LiBeBN2 (space group I-4m2) was studied in r2SCAN, where its ΔEf equals -1.0 eV per atom.
Within r2SCAN, Be₂C₂Cr (space group P6₃/mmc) (spin-restricted) is found to have a ΔEf of -0.1 eV per atom.
Within r2SCAN, Ge₂N₄Si (space group R3m) (remark: doubtful: it includes the strain energy of another functional's geometry) is found to have a ΔEf of -0.4 eV per atom.
Within PET-OMAD-S (machine-learned potential), Ag₂AlInTe₄ (space group I4̄) is found to have a ΔEf of -0.2 eV per atom.
HNiSiZr (space group P3m1) was studied in r2SCAN, where its ΔEf equals -0.7 eV per atom.
Within r2SCAN, Cl₆NNa₃ (space group P1̄) is found to have a ΔEf of -1.3 eV per atom.
AsCa₂Cl (space group R3̄m) was studied in HSEsol, where its ΔEf equals -1.8 eV per atom.
ordered Cd₀.₅Hg₀.₅Se (space group P4̄m2) was studied in PET-OMAD-S (machine-learned potential), where its ΔEf equals -0.4 eV per atom.